Crystal, Space group, System, Theory, Average volume per atom [Å³ per atom]
NiBi4, P4/nbm, -, r2SCAN+rVV10, 26.8
Gd0.25Y1.75Ti2O7, Fd-3m, random alloy, r2SCAN, 11.7
MgHfO3, R3c, -, r2SCAN, 11.4
RuPtO4, Cmmm, -1.2% equibiaxial strain in (001), HISS, 10.2
TlAuPaTe3, P21/m, -, r2SCAN+rVV10, 32.8
ZnGaPS, R3m, -, r2SCAN+rVV10, 19.8
LaGdZn2Sb2O2, P4mm, -, r2SCAN, 20.7
Ti2NbVO8, P2/m, +1% equibiaxial strain in (001), PBEsol, 10.7